{"formula": "hafnium(IV) silicate", "sg": "No. 141", "xc": "BSE on r2SCAN", "linear dichroism of the O K edge [Mb]": 0.89, "depth of the O K edge's first peak under the conduction band by the Bethe-Salpeter equation [eV]": 0.2}